Task: estimate the r²SCAN result for KVI3 in P63/mmc, No. 194 (remark: not the ground state).
Answer: volume of the unit cell (10 atoms) 385.7 Å³

Task: estimate the GGA-PBE result for InGaSb2 in P3m1.
Answer: volume of the unit cell 133.0 Å³, number of formula units Z 1 and volume per atom 33.26 Å³

Task: estimate the PET-OMAD-S (machine-learned potential) result for Ca2InN in Cmcm.
Answer: volume of the unit cell (16 atoms) 342.3 Å³ and volume per atom 21.39 Å³

Q: What does r²SCAN give for LiSnBr3 in P21/m, No. 11?
A: The volume of the unit cell is 321.6 Å³ and the number of formula units Z is 2.

Q: What does r²SCAN give for PbBi2Se4 in R-3m, No. 166?
A: The volume of the unit cell (hexagonal axes, Z = 3) is 630.4 Å³.

Task: estimate the r2SCAN+U result for Ni2Si(P2O7)2 in C2/c.
Answer: volume of the unit cell 987.0 Å³, number of atoms in the cell 84 and volume per atom 11.75 Å³

Q: What does r2SCAN+rVV10 give for B1 calcium oxide?
A: The volume of the unit cell is 109.2 Å³, the number of atoms in the cell is 8 and the volume per atom is 13.65 Å³.

Q: What does GGA-PBEsol give for MgCuO2 in I41/amd, No. 141?
A: The volume of the unit cell is 151.8 Å³ and the number of atoms in the cell is 16.

Q: What does r2SCAN+rVV10 give for GeS4 in P-4, No. 81?
A: The volume of the unit cell is 114.8 Å³, the number of atoms in the cell is 5 and the volume per atom is 22.96 Å³.

Q: What does HSE06+D3(BJ) give for InHSe in P-1, No. 2?
A: The volume of the unit cell is 139.2 Å³, the number of atoms in the cell is 6 and the volume per atom is 23.20 Å³.

Task: estimate the PET-MAD-S 1.6 (machine-learned potential) result for In2Ga3PAs4 in R3m.
Answer: volume of the unit cell (hexagonal axes) 736.2 Å³ and number of formula units Z 3

Q: What does r²SCAN give for KSn2Br5 in I4/mcm, No. 140?
A: The volume of the unit cell (Z = 4) is 1043 Å³.

Task: estimate the r2SCAN+U result for CsNiO3 in P63/mmc.
Answer: volume of the unit cell 167.2 Å³ and number of atoms in the cell 10

Q: What does SCAN+rVV10 give for PoAlGaS4 in I-4, No. 82?
A: The volume of the unit cell is 331.4 Å³, the number of atoms in the cell is 14 and the volume per atom is 23.67 Å³.

Task: estimate the revTPSS result for Fe4ZnAl3 in I4/mmm.
Answer: volume of the unit cell (Z = 2) 188.2 Å³ and volume per atom 11.76 Å³

Q: What does OFR2 give for wurtz-stannite AgCd2GaS4?
A: The volume of the unit cell is 368.3 Å³ and the number of atoms in the cell is 16.